Rb3MnRh2Hf4O14 in P-1 | r²SCAN | volume per atom: 16.6 Å^3/atom